{"formula": "Pb2Pt2O7", "sg": "Fd-3m", "xc": "r2SCAN", "formation energy [eV per atom]": -0.89}
{"formula": "Sr2PdPtN2", "sg": "Pmmm", "xc": "r2SCAN", "states at Fermi level with spin-orbit coupling [per eV per atom]": 0.38}
{"formula": "C19H13IN2O2", "sg": "P21", "xc": "r²SCAN + spin-orbit coupling", "valence spin splitting [meV]": 31, "valence spin splitting coefficient α [eV Å]": 0.26, "conduction spin splitting [meV]": 1}
{"formula": "ZnSnTeO6", "sg": "P321", "xc": "r2SCAN", "computed least direct gap [eV]": 2.29, "computed band gap with spin-orbit coupling [eV]": 2.29}
{"formula": "V6PtAs", "sg": "Pm-3", "xc": "r2SCAN", "quadrupole coupling size (As) [MHz]": 3.74, "highest NQR line (As) [MHz]": 1.94}
{"formula": "rhombohedral Sb2Te3(0001)/tetragonal SnO2(101) junction", "xc": "r²SCAN+rVV10", "work of separation [J/m²]": 0.45, "shortest distance across [Å]": 2.82, "interface dipole [eV]": -1.07}
{"formula": "Mg2Au3Sn", "sg": "P4/mmm", "xc": "r2SCAN", "interband ε2 (0.5 eV)": 98, "interband ε2 (0.75 eV)": 90, "interband ε2 (1 eV)": 63, "interband ε2 (1.25 eV)": 51, "interband ε2 (1.5 eV)": 41, "interband ε2 (2 eV)": 19}
{"formula": "CdGa4Sb4S", "sg": "R3m", "xc": "WC", "formation energy [eV per atom]": -0.21}
{"formula": "ζ-Fe2N-type W2C", "xc": "PBEsol", "magnetic moment [μB per atom]": 0.00}
{"formula": "α-quartz-type BAsO4", "xc": "a photodiode's simulation (drift-diffusion, with HSE06's gap and AMSET on r²SCAN's bands)", "bandwidth-efficiency product [GHz]": 0.00, "quantum efficiency at 193 nm [%]": 0.00}
{"formula": "Sr3Cu2Fe2O5Se2", "sg": "I4/mmm", "xc": "r2SCAN", "highest mode slope [cm-1/GPa]": 6.1, "highest mode Gruneisen parameter": 0.78, "least Gruneisen parameter of modes from 50 cm-1": 0.48, "bulk modulus [GPa]": 95}
{"formula": "NbSe2", "sg": "P-6m2", "xc": "r²SCAN+rVV10", "formation energy [eV per atom]": -0.98}
{"formula": "BaLaMg2In2", "sg": "P-3m1", "xc": "r2SCAN", "mean interband ε2 from 800 to 2500 nm": 22}
{"formula": "Rb2YBiSe4", "sg": "P2/m", "case": "at 300 K", "xc": "r²SCAN+rVV10", "lattice thermal conductivity within one 100 nm grain (a) [W/(m K)]": 1.5, "lattice thermal conductivity within one 100 nm grain (b) [W/(m K)]": 1.9, "lattice thermal conductivity within one 100 nm grain (c) [W/(m K)]": 1.1}
{"formula": "MgS0.8125Se0.0625Te0.125/AlGaAs (Al content 25%) heterojunction on GaAs(110)", "xc": "HSE06 + spin-orbit coupling", "hole barrier from the first layer into the second [eV]": -1.542, "computed first layer's gap [eV]": 3.414, "computed second layer's gap [eV]": 1.624}
{"formula": "Sr7Ru12O36(O2)2", "sg": "P-1", "xc": "r2SCAN", "bulk modulus [GPa]": 80}
{"formula": "HgCd2Te2Se", "sg": "Cmc2_1", "case": "valence-band holes", "xc": "HSE06 + spin-orbit coupling", "Seebeck coefficient at 300 K (doping 1e+18 per cm³) [μV/K]": 458, "Seebeck coefficient at 300 K (doping 1e+19 per cm³) [μV/K]": 271, "Seebeck coefficient at 300 K (doping 1e+20 per cm³) [μV/K]": 115, "Seebeck coefficient at 300 K (doping 1e+21 per cm³) [μV/K]": 30}
{"formula": "Rb2PtTe2", "sg": "Immm", "xc": "r²SCAN and r²SCAN+rVV10", "electronic permittivity": 6.17, "ionic permittivity": 2.72, "refractive index": 2.48, "birefringence": 1.060, "reflectance below the gap": 0.181, "electronic polarisability [Å³ per formula unit]": 25.9}
{"formula": "film of monoclinic Cu2GeSe3(010) on tetragonal BaTiO3(110)", "xc": "r²SCAN+rVV10 with HSE06 band edges", "valence offset (film less substrate) [eV]": 3.06, "conduction offset (film less substrate) [eV]": 0.255}
{"formula": "SrScIr4", "sg": "F-43m", "case": "on the lattice of SrYIr4", "xc": "HSE06", "computed band gap [eV]": 0.00}
{"formula": "Cs4AgAuSb2", "sg": "C2/m", "xc": "r²SCAN+rVV10", "mean Bader charge (Cs) [e]": 0.70, "mean Bader charge (Ag) [e]": -0.31, "mean Bader charge (Au) [e]": -0.72, "mean Bader charge (Sb) [e]": -0.88}
{"formula": "AgAlTeSe", "sg": "I2_12_12_1", "xc": "r²SCAN+rVV10", "isochoric specific heat at 298 K [J/(g K)]": 0.273}
{"formula": "Sc2PdZn", "sg": "P4/mmm", "xc": "HSE06", "volume [Å³ per atom]": 18.4}
{"formula": "Sr5Al2Sb6", "sg": "Pnma", "case": "Se on Sb's site, site 8d at 0.17 0.56 0.17, in the growth that favours it most", "xc": "r²SCAN+rVV10 with HSE06 band edges", "remark": "further charges may be stable", "formation energy with Fermi level at valence band top (charge +1) [eV]": 0.51, "formation energy with Fermi level at valence band top (charge -1) [eV]": 2.89}
{"formula": "half-Heusler YPdBi", "xc": "r2SCAN", "mean phonon frequency [cm-1]": 117, "Debye temperature of the mean phonon frequency [K]": 224, "widest phonon gap [cm-1]": 16, "zero point energy [meV/atom]": 21.7, "isochoric specific heat at 298 K [J/(g K)]": 0.180}
{"formula": "Fm-3m ZrB12(111) on C2/m Nb2Se(100)", "xc": "r²SCAN+rVV10", "shortest distance across [Å]": 2.23}
{"formula": "geikielite (MgTiO3)", "sg": "R-3", "case": "Mg and Ti on each other's sites, charge: 0", "xc": "r2SCAN", "energy to exchange two nearby atoms [eV]": 1.46}
{"formula": "SrZrSbAsO8", "sg": "Cm", "xc": "SevenNet-0 (machine-learned potential)", "volume [Å³ per atom]": 16.5}
{"formula": "Sr2MgGe2O7 melilite", "case": "vacancy on the oxygen sublattice (V_O), site 2c at 0 0.5 0.82", "xc": "r²SCAN with HSE06 band edges", "remark": "further charges may be stable", "zero phonon line (electron capture at charge +1) [eV]": 3.72, "relaxation energy (electron capture at charge +1) [eV]": 2.05, "emission peak if radiative (electron capture at charge +1) [eV]": 1.67, "emission width at 300 K (electron capture at charge +1) [eV]": 0.85}
{"formula": "SrBi2O6", "sg": "P-31m", "xc": "HSE06", "computed smallest direct gap [eV]": 2.912}
{"formula": "Sr2ZrO4", "sg": "Pbam", "case": "valence-band holes", "xc": "r²SCAN + spin-orbit coupling", "highest power factor over relaxation time (300 K) [×10¹⁰ W/(m K² s)]": 11, "highest power factor over relaxation time (600 K) [×10¹⁰ W/(m K² s)]": 19, "highest power factor over relaxation time (900 K) [×10¹⁰ W/(m K² s)]": 23}
{"formula": "Zr4NbN4", "sg": "I4/m", "case": "(3 1 0)-oriented surface", "xc": "r2SCAN", "work function [eV]": 2.65}